First-principles data

tetragonal PdCu2Si in #123 | WC (remark: doubtful: it includes the strain energy of another functional's geometry) | formation energy: -0.2 eV/atom
C6H8Br2N2Ni in P2/c | hybrid DFT (HSE06) (remark: doubtful: it includes the strain energy of another functional's geometry) | formation energy: -0.3 eV/atom
HfTa2N in P4/nmm | DFT (r2SCAN) | formation energy: -0.9 eV/atom
tetragonal Ni9GeAs2 in #123 | DFT (r2SCAN) | formation energy: -0.2 eV/atom
trigonal MgLaNi2Ga2 in #164 | LAK (remark: doubtful: it includes the strain energy of another functional's geometry) | formation energy: -0.5 eV/atom
Zr4AgZn in P4/mmm | MACE-MPA-0 (machine-learned potential) | formation energy: -0.2 eV/atom
Cd3Ag3Al2 in P-62m | optB88-vdW (remark: doubtful: it includes the strain energy of another functional's geometry) | formation energy: 0.1 eV/atom
rhombohedral Li2BaV2O7 in #155 | DFT (r2SCAN) | formation energy: -2.7 eV/atom
tetragonal MgTl2SiTe4 in #121 | SCAN+rVV10 | formation energy: -0.4 eV/atom
α-MnS in Fm-3m | DFT (PBE) | formation energy: -0.5 eV/atom [experimental value: formation enthalpy = -51.2 kcal/mol (α, 298 K)]
cubic UN in #225 | RPBE | formation energy: -1.2 eV/atom [experimental value: formation enthalpy = -290.8 kJ/mol (298 K)]
hexagonal YFI2 in #194 | vdW-DF3-opt1 | formation energy: -2.6 eV/atom
orthorhombic GeSe in #59 | DFT (r2SCAN) | formation energy: -0.2 eV/atom [experimental value: GeSe (Pnma): formation enthalpy = -50.3 kJ/mol (298.15 K)]
trigonal Cs3CaGe2Cl9 in #164 | r2SCAN+rVV10 | formation energy: -1.9 eV/atom
orthorhombic VMoCu14 in #44 | SOGGA (remark: doubtful: it includes the strain energy of another functional's geometry) | formation energy: 0.2 eV/atom
monoclinic NbNi2Se3 in #11 | DFT (r2SCAN) | formation energy: -0.6 eV/atom